| compound | space group | theory | result |
|---|---|---|---|
| H3IRb4 | Pm-3m, #221 | PET-OMAD-S (machine-learned potential) | unit cell volume 295.0 Å³; number of formula units Z 1 |
| BiCl6Cs2Li | Fm-3m, #225 | vdW-DF-cx | unit cell volume (Z = 4) 1179 Å³ |
| Ti5TaC3 | C2/m | r2SCAN | unit cell volume 478.8 Å³; number of formula units Z 4 |
| NiGe | P63/mmc | PBEsol | unit cell volume 54.48 Å³; number of formula units Z 2 |
| defect chalcopyrite Ga2MgSe4 | - | rev-vdW-DF2 | unit cell volume 357.1 Å³; number of atoms in the cell 14 |
| MoS9W2 | Cmmm, #65 | PET-OMAD-S (machine-learned potential) | unit cell volume 647.7 Å³; number of formula units Z 2 |
| FeCoNi2 | Pmm2 | EAM (force field) | unit cell volume 89.18 Å³; number of atoms in the cell 8; volume per atom 11.15 Å³ |
| Au3CuMg | C2/c, #15 | r2SCAN | unit cell volume 323.8 Å³; number of formula units Z 4; volume per atom 16.19 Å³ |
| MgHg4Zn2Te7 | Imm2 | MACE-MPA-0 (machine-learned potential) | unit cell volume (28 atoms) 967.9 Å³ |
| ScSe3Y | Cmcm, #63 | r2SCAN | unit cell volume (Z = 4) 473.6 Å³ |
| MgO2Sr | P3_121, #152 | rigid-ion Morse (force field) | unit cell volume 189.1 Å³; number of atoms in the cell 12; volume per atom 15.76 Å³ |
| Ca2O3Sr | P-3m1, #164 | MACE-MPA-0 (machine-learned potential) | unit cell volume (Z = 1) 91.42 Å³ |
| ZnSO4·7H2O | P212121 | rev-vdW-DF2 | unit cell volume 954.7 Å³; number of atoms in the cell 108 |
| BaS4Y2 | Pnma, #62 | r²SCAN+rVV10 | unit cell volume (Z = 4) 713.7 Å³ |
| AuCs2F6Na | P4/mmm, #123 | r²SCAN+rVV10 | unit cell volume (Z = 1) 177.9 Å³ |
| Cr2H13Zr5 | I-4m2, #119 | r2SCAN | unit cell volume (Z = 2) 356.0 Å³ |
| AlB3N2Sb2 | P3m1, #156 | LDA | unit cell volume 113.4 Å³; number of atoms in the cell 8 |
| AgRhSe2 | R-3m | rSCAN | unit cell volume (hexagonal axes, Z = 3) 233.1 Å³ |
| Bi4Y7 | C2/m, #12 | r²SCAN+rVV10 | unit cell volume (Z = 4) 1327 Å³ |
| Cd2P2Sr | P-3m1, #164 | vdW-DF-cx | unit cell volume (5 atoms) 117.6 Å³ |
| AsNb | I4_1md, #109 | PET-OMat-S+D3(BJ) (machine-learned potential) | unit cell volume (8 atoms) 138.0 Å³ |
| BCLi | P6_3/mmc, #194 | WC | unit cell volume 45.49 Å³; number of atoms in the cell 6; volume per atom 7.582 Å³ |
| Cr6Ge6Zr | P6/mmm, #191 | r2SCAN | unit cell volume 179.0 Å³; number of atoms in the cell 13; volume per atom 13.77 Å³ |
| Re2SeTa2Te7 | P3m1, #156 | rVV10 | unit cell volume 322.1 Å³; number of atoms in the cell 12 |
| K6Be4O(CO3)6 | R-3 | r2SCAN | unit cell volume (hexagonal axes) 2965 Å³; number of atoms in the cell 210; volume per atom 14.12 Å³ |
| AgBPt3 | P-6m2, #187 | r2SCAN | unit cell volume 72.90 Å³; number of atoms in the cell 5; volume per atom 14.58 Å³ |
| Ca4O8SnW | P4/mmm, #123 | PBEsol | unit cell volume 185.9 Å³; number of formula units Z 1 |
| GeNbTa4 | Amm2, #38 | r2SCAN | unit cell volume 209.9 Å³; number of atoms in the cell 12; volume per atom 17.49 Å³ |
| CaBr2 | Fm-3m | PET-OMat-S (machine-learned potential) | unit cell volume 369.9 Å³; number of formula units Z 4 |
| Cd2HgS3 | Imm2, #44 | vdW-DF | unit cell volume (Z = 2) 324.7 Å³; volume per atom 27.06 Å³ |
| AlF6Li3 | R3, #146 | PBEsol | unit cell volume (hexagonal axes) 280.2 Å³; number of atoms in the cell 30 |
| rutile TiO2 | P42/mnm | optB86b-vdW | unit cell volume 63.09 Å³; number of atoms in the cell 6; volume per atom 10.52 Å³ |